Calculated properties

Crystal	Symmetry	Functional	Total spin moment [μB/formula unit]
Fe<sub>10</sub>W<sub>2</sub>Y	Immm, orthorhombic	DFT-PBE	18.28